Calculated properties

Task: estimate the PBE result for tetragonal Cs2Ag2TiTe4 [#132].
Answer: volume of the conventional unit cell (Z = 2) 670.9 Å³ and volume per atom 37.27 Å³

Q: What does PBE give for monoclinic In2ScAlO6 [#8]?
A: The volume of the conventional unit cell is 244.1 Å³ and the number of formula units Z is 2.

Q: What does MACE-MPA-0 (machine-learned potential) give for Al4N3P [Cm]?
A: The volume of the conventional unit cell is 206.2 Å³ and the number of formula units Z is 2.

Q: What does r2SCAN+rVV10 give for ThGeTe [I4/mmm]?
A: The volume of the conventional unit cell (12 atoms) is 325.0 Å³ and the volume per atom is 27.08 Å³.

Task: estimate the RPBE result for tetragonal PbTiO2S [#123].
Answer: volume of the conventional unit cell 81.02 Å³ and number of atoms in the cell 5

Task: estimate the PET-OMAD-S (machine-learned potential) result for orthorhombic Al5Sc3 [#65].
Answer: volume of the conventional unit cell 288.2 Å³, number of formula units Z 2 and volume per atom 18.01 Å³

Task: estimate the r²SCAN result for tetragonal TmMn2Si2C [#123].
Answer: volume of the conventional unit cell 80.70 Å³ and number of formula units Z 1

Task: estimate the vdW-DF-cx result for tetragonal KBi [#123].
Answer: volume of the conventional unit cell 275.7 Å³ and number of atoms in the cell 8

Task: estimate the SevenNet-l3i5 (machine-learned potential) result for trigonal cerium oxytelluride [#164].
Answer: volume of the conventional unit cell 106.4 Å³ and number of formula units Z 1

Task: estimate the r²SCAN result for Fe7Ga3 [C2/m].
Answer: volume of the conventional unit cell (20 atoms) 247.4 Å³

Task: estimate the PBEsol result for cubic InSnSb [#216].
Answer: volume of the conventional unit cell (Z = 4) 360.8 Å³ and volume per atom 30.07 Å³

Q: What does r²SCAN give for trigonal Sr6Rh2Au [#162]?
A: The volume of the conventional unit cell is 340.9 Å³ and the number of atoms in the cell is 9.

Q: What does PBE give for zinc-blende CdS [F-43m]?
A: The volume of the conventional unit cell is 208.8 Å³ and the number of formula units Z is 4.

Task: estimate the r²SCAN result for rhombohedral BaNiIr2 [#160].
Answer: volume of the conventional unit cell (hexagonal axes) 271.4 Å³, number of formula units Z 3 and volume per atom 22.62 Å³

Q: What does OFR2 give for monoclinic V5Pt [#12]?
A: The volume of the conventional unit cell is 159.6 Å³ and the number of formula units Z is 2.

Q: What does r²SCAN give for Au5GeBi [P4/mmm]?
A: The volume of the conventional unit cell (Z = 1) is 143.9 Å³ and the volume per atom is 20.56 Å³.

Task: estimate the r²SCAN result for rhombohedral GdMg2Ni9 [#166].
Answer: volume of the conventional unit cell (hexagonal axes, 36 atoms) 470.5 Å³

Task: estimate the PBEsol result for CoPtCu5 [Cm].
Answer: volume of the conventional unit cell 167.4 Å³, number of formula units Z 2 and volume per atom 11.96 Å³

Q: What does HSEsol give for trigonal PbSn2S3 [#164]?
A: The volume of the conventional unit cell (6 atoms) is 145.5 Å³.

Q: What does r²SCAN give for HgZnTe2 [P3m1]?
A: The volume of the conventional unit cell is 127.8 Å³ and the number of atoms in the cell is 4.

Task: estimate the MACE-MPA-0 (machine-learned potential) result for B5P2As2Sb [R3m].
Answer: volume of the conventional unit cell (hexagonal axes) 415.6 Å³, number of formula units Z 3 and volume per atom 13.85 Å³

Q: What does PBE give for rhombohedral potassium hexafluoroarsenate(V) [#148] (remark: doubtful)?
A: The volume of the conventional unit cell (hexagonal axes, 24 atoms) is 434.4 Å³.

Q: What does LDA give for tetragonal In2SnS [#122]?
A: The volume of the conventional unit cell (Z = 4) is 467.2 Å³.

Q: What does PBEsol give for orthorhombic NiPtPd4Tl2 [#65]?
A: The volume of the conventional unit cell (16 atoms) is 252.1 Å³.

Q: What does r²SCAN give for Zn2PN3 [Cmc21]?
A: The volume of the conventional unit cell (Z = 4) is 250.6 Å³ and the volume per atom is 10.44 Å³.

Q: What does PBEsol give for cubic KTaS3 [#221]?
A: The volume of the conventional unit cell (5 atoms) is 111.5 Å³.

Task: estimate the r²SCAN result for monoclinic La8NiGa2 [#12].
Answer: volume of the conventional unit cell (22 atoms) 653.8 Å³ and volume per atom 29.72 Å³

Task: estimate the r²SCAN result for orthorhombic V4RuIr3 [#26].
Answer: volume of the conventional unit cell 217.8 Å³ and number of atoms in the cell 16

Task: estimate the r2SCAN+rVV10 result for orthorhombic AgMo(PO4)F2 [#63].
Answer: volume of the conventional unit cell (36 atoms) 519.8 Å³ and volume per atom 14.44 Å³

Task: estimate the SevenNet-0 (machine-learned potential) result for trigonal Zr6O2N [#162].
Answer: volume of the conventional unit cell 141.7 Å³, number of formula units Z 1 and volume per atom 15.75 Å³

Task: estimate the r²SCAN result for tetragonal Pb2Hg3SeTe4 [#107].
Answer: volume of the conventional unit cell (20 atoms) 608.6 Å³

Task: estimate the PET-MAD-S 1.6 (machine-learned potential) result for rhombohedral V3Mo3Si2 [#155].
Answer: volume of the conventional unit cell (hexagonal axes, 24 atoms) 326.0 Å³